According to r2SCAN+rVV10, rhombohedral YOF(01-12) on a hexagonal WN(0001) substrate (remark: an idealized interface; this method failed its lab check) has an inverse interfacial capacitance density in the optical limit of -1.1 m²/F and an EOT increase with ions held fixed of -0.4 Å.

At the r2SCAN+rVV10 level, Pnma YScO3(001) on Pm-3m FeCo(110) (remark: an idealized interface; this method failed its lab check) shows an inverse interfacial capacitance density in the optical limit of -0.2 m²/F and an EOT increase with ions held fixed of -0.1 Å.